Calculated properties

DFT (PBE) gives Hg₂SeTe (No. 160) a volume of the unit cell (hexagonal axes) of 404.6 Å³ and a number of formula units Z of 3.

DFT (r2SCAN) gives scheelite-type MoO₄Pb a cell volume V of 359.0 Å³, a number of formula units Z of 4 and a volume per atom of 14.96 Å³.